Within HSE06, Tl3WO3F3 (space group No. 146) is found to have a computed Eg^dir of 4.76 eV, a computed energy gap including spin-orbit interaction of 4.01 eV and a computed SOC-corrected minimum direct gap of 4.41 eV. TlFeVSe3 (space group No. 11) was studied in HSE06, where its computed Eg^dir equals 0.84 eV and its computed energy gap including spin-orbit interaction equals 0.76 eV. C14H19NO (space group No. 5) was studied in r²SCAN+rVV10, where its computed Eg^dir equals 4.21 eV. Within HSE06, SrVF7 (space group P21/m) is found to have a computed Eg^dir of 4.26 eV and a computed energy gap including spin-orbit interaction of 4.23 eV. MnV4S8 (space group No. 194) was studied in HSE06, where its computed Eg^dir equals 0.88 eV. C17H17O5P (space group No. 4) was studied in r²SCAN+rVV10, where its computed Eg^dir equals 2.14 eV. Within r²SCAN+U, TaV2O6 (space group No. 1) is found to have a computed Eg^dir of 1.18 eV and a computed energy gap including spin-orbit interaction of 1.14 eV. Within PBE0, ordered In0.5Al0.5P (space group No. 122) is found to have a computed Eg^dir of 3.01 eV. As measured, In0.5Al0.5P (alloy, F-43m) has a smallest direct gap of 2.61 eV (film, 6e+17 carriers per cm³, p-type cladding layer in laser structure, photoreflectance). Within HSE06, LiBiS2 (space group No. 62) is found to have a computed Eg^dir of 2.36 eV. Li3SmDy2S6 (space group No. 12) was studied in HSE06 (remark: 4f levels left out), where its computed Eg^dir equals 3.29 eV. C11H13Br2N3Ni (space group No. 2) was studied in HSE06, where its computed Eg^dir equals 3.72 eV. Within HSE06, Bi2O2Se (space group No. 139) is found to have a computed Eg^dir of 2.13 eV. Within HSE06, LiTiO2 (space group P-1) is found to have a computed Eg^dir of 1.65 eV. Within HSE06, Rb2NaNpS4 (space group P2/m) is found to have a computed Eg^dir of 1.69 eV. Within HSE06, MgAl2TeO6 (space group No. 15) is found to have a computed Eg^dir of 4.58 eV, a computed energy gap including spin-orbit interaction of 4.48 eV and a computed SOC-corrected minimum direct gap of 4.54 eV. Rb2Ce2US6 (space group No. 12) was studied in HSE06, where its computed Eg^dir equals 2.74 eV.